Calculated properties

Within r2SCAN+rVV10, 1T'-TaTe2 [C2/m] is found to have a cell volume V of 480.6 Å³ and a number of formula units Z of 6.
Within TM, Mo<sub>3</sub>Nb<sub>3</sub>Pt<sub>2</sub> [R32] is found to have a cell volume V (hexagonal axes, 24 atoms) of 389.7 Å³.